DFT results

At the DFT (r2SCAN) level, tetragonal Sr2Pt3CuSb4 (#115) shows an absorptive part of the interband relative permittivity at 3 eV of 10 and an absorptive part of the interband relative permittivity at 5 eV of 7.6.

At the DFT (r2SCAN) level, orthorhombic NbNi2Ir (#63) shows an absorptive part of the interband relative permittivity at 3 eV of 28 and an absorptive part of the interband relative permittivity at 5 eV of 11.

According to r2SCAN+rVV10, cubic K2YbCuCl6 (#225) has an absorptive part of the interband relative permittivity at 0.5 eV of 3.2, an absorptive part of the interband relative permittivity at 0.75 eV of 0.25, an absorptive part of the interband relative permittivity at 1 eV of 0.02, an absorptive part of the interband relative permittivity at 1.25 eV of 0.12, an absorptive part of the interband relative permittivity at 1.5 eV of 0.07 and an absorptive part of the interband relative permittivity at 2 eV of 0.00.

At the DFT (r2SCAN) level, orthorhombic Nb4AuC2 (#63) shows an absorptive part of the interband relative permittivity at 3 eV of 16 and an absorptive part of the interband relative permittivity at 5 eV of 12.